Simulation summary

Q: What does r2SCAN give for ZnRuTeO6 (P4_2nm, tetragonal)?
A: The effective mass of holes in the a–b plane is 5.6 m_e and the c-axis hole mass m_h,c is 1.1 m_e.

Q: What does r2SCAN+rVV10 give for Rb3K2CuSb2 (R-3m, rhombohedral)?
A: The effective mass of holes in the a–b plane is 3.1 m_e and the c-axis hole mass m_h,c is 1.4 m_e.

Q: What does r2SCAN give for Na4Tl3InO8 (R-3m, rhombohedral)?
A: The effective mass of holes in the a–b plane is 2.5 m_e and the c-axis hole mass m_h,c is 18 m_e.

Q: What does r2SCAN give for TlLa2SbO7 (Imma)?
A: The a-axis hole mass m_h,a is 0.74 m_e, the effective mass of holes in the b direction is 1.3 m_e and the c-axis hole mass m_h,c is 3.3 m_e.

Task: estimate the r2SCAN+rVV10 result for BaCaZnP2 (Cmc2_1, orthorhombic).
Answer: a-axis hole mass m_h,a 0.19 m_e, effective mass of holes in the b direction 1.4 m_e and c-axis hole mass m_h,c 1.4 m_e

Q: What does r2SCAN give for Na2AgZrF8 (Cmmm)?
A: The a-axis hole mass m_h,a is 14 m_e.

Q: What does r2SCAN give for hexagonal LiBH4?
A: The effective mass of holes in the a–b plane is 1.6 m_e and the c-axis hole mass m_h,c is 28 m_e.

Q: What does r2SCAN give for Sr2Cu2ZnO2S2 (I4/mmm, tetragonal)?
A: The effective mass of holes in the a–b plane is 0.48 m_e.

Q: What does r2SCAN+rVV10 give for K2PoCl8 (C2/m, monoclinic)?
A: The hole effective mass at 9° from the a* axis is 1.7 m_e, the effective mass of holes in the b direction is 12 m_e and the effective hole mass along a direction tilted 9° from the c axis is 16 m_e.

Task: estimate the r2SCAN result for TlInS2 (R-3m, rhombohedral).
Answer: effective mass of holes in the a–b plane 1.9 m_e and c-axis hole mass m_h,c 0.15 m_e

Task: estimate the r2SCAN result for BaPt(PO4)2 (C2/m).
Answer: effective mass of holes in the b direction 1.9 m_e and a-axis hole mass m_h,a 2.8 m_e

Q: What does r2SCAN+U+rVV10 give for MnH10As4O16 (P-1, triclinic)?
A: The hole eff. mass (10° from [1−1−1]) is 28 m_e.